Calculated properties

Q: What does DD-RSH-CAM give for a native Sb interstitial in monoclinic InSbO4 [No. 14] (remark: further charges may be stable)?
A: The E(5+/3+) - E_VBM is 2.34 eV, the E_CBM - E(5+/3+) is 1.68 eV, the E(3+/2+) - E_VBM is 3.81 eV, the E_CBM - E(3+/2+) is 0.21 eV, the E(2+/+) - E_VBM is 3.93 eV and the E_CBM - E(2+/+) is 0.10 eV.

Q: What does r2SCAN+rVV10 with HSE06 band edges give for monolayer InSe on RuO2(110) (remark: this method failed a lab check: a barrier's change between two contacts, against spectra)?
A: The barrier height ΦBn is 1.14 eV and the barrier height ΦBp is 1.27 eV.

Task: estimate the BEEF-vdW result for Pt2Mo-type VNi2.
Answer: enthalpy of formation -0.23 eV atom⁻¹

Task: estimate the r2SCAN+rVV10 with HSE06 band edges result for a chalcopyrite-type CuPN2 (100)/corundum-type Mg4Nb2O9 (0001) stack.
Answer: Ev(CuPN2) - Ev(Mg4Nb2O9) 2.16 eV and Ec(CuPN2) - Ec(Mg4Nb2O9) 0.21 eV

Q: What does HSE06 give for trigonal In4TeSe3 [No. 156]?
A: The computed band gap is 0.76 eV.

Task: estimate the r²SCAN result for orthorhombic Sr3Ag2Au [No. 65].
Answer: density of electronic states at εF 0.76 per eV per atom

Q: What does PBEsol give for orthorhombic Ti3IrN [No. 74]?
A: The total magnetic moment per atom is 0.00 μB/atom.

Q: What does r2SCAN + spin-orbit coupling give for orthorhombic KSrI2Br [No. 63]?
A: The spin splitting of the valence band is 0.00 meV, the valence-band linear Rashba/Dresselhaus spin-splitting coefficient is 0.00 eV Å, the spin splitting of the conduction band is 0.00 meV and the spin-splitting strength α in the conduction band is 0.00 eV Å.